Simulation summary

Task: estimate the HISS result for SnMg2SiAs4(1 0 0) surface (I-4) (6.0 Å slab).
Answer: computed smallest direct gap 2.054 eV

Task: estimate the r2SCAN result for AlAu3Sr3 (C2/m).
Answer: plasma frequency 2.94 eV, rms Fermi velocity 3.85 ×10⁵ m/s, resistivity times mean free path 24.5 ×10⁻¹⁶ Ω m², lowest plasma frequency 1.91 eV, highest plasma frequency 3.53 eV and resistivity times mean free path along best axis 17.2 ×10⁻¹⁶ Ω m²

Task: estimate the r2SCAN result for AuCoLa2C (P4/mmm).
Answer: elastic constant (C11) 168 GPa, elastic constant (C12) 57.6 GPa, elastic constant (C13) 36.2 GPa, elastic constant (C33) 244 GPa, elastic constant (C44) 22.8 GPa and elastic constant (C66) 29.0 GPa

Q: What does r2SCAN give for Ga4Ti2Lu (I4/mmm)?
A: The bulk modulus is 106 GPa.

Q: What does r2SCAN+rVV10 give for PdAgBr3 (P-1)?
A: The electron mass (at 19° from [11−1]) is 1.6 m_e, the electron mass (at 9° from [1−1−1]) is 3.5 m_e and the electron mass (at 26° from the normal to the bc plane) is 20 m_e.

Task: estimate the r2SCAN shifted to the HSE06 gap result for PtCuY2Ba2O8 (Pnma).
Answer: refractive index at 589 nm (along a) 2.21, refractive index at 589 nm (along b) 2.25 and refractive index at 589 nm (along c) 2.28

Q: What does HSE06 give for AuLa2Ge (Amm2)?
A: The density of states within about 0.2 eV of the Fermi level is 0.631 states/eV per atom, the mean Fermi velocity is 3.141 10⁵ m/s, the shear modulus (Hill average) is 29.78 GPa, the Young's modulus (Hill average) is 77.46 GPa, the Poisson's ratio (Hill average) is 0.301 and the longitudinal speed of sound in a polycrystal is 3.580 km/s.

Task: estimate the HSE06 result for AgCs4IBr2 (P2/m).
Answer: computed band gap 2.54 eV

Q: What does r2SCAN give for Ca2Cu2Sn (C2/c)?
A: The width of hyperbolic range is 0.00 eV and the mean interband ε2 from 800 to 2500 nm is 42.

Q: What does PBEsol give for PdSr (Cmcm)?
A: The volume is 26.1 Å³/atom.

Q: What does r2SCAN give for Cu3ZrY2 (P-3m1)?
A: The density of states within about 0.2 eV of the Fermi level is 0.889 states/eV per atom, the Drude plasma energy (mean over directions) is 3.589 eV, the Drude plasma energy (in the basal plane) is 3.716 eV, the Drude plasma energy (along c) is 3.319 eV, the resistivity times mean free path, ρλ (mean over directions) is 15.20 10⁻¹⁶ Ω m² and the resistivity times mean free path, ρλ (in the basal plane) is 14.49 10⁻¹⁶ Ω m².

Task: estimate the r2SCAN+SOC result for electrons in the conduction band of In2Zn4O7 (P6_3/mmc).
Answer: Seebeck coefficient at 300 K (doping 1e+18 per cm³) -317 μV/K and Seebeck coefficient at 300 K (doping 1e+19 per cm³) -118 μV/K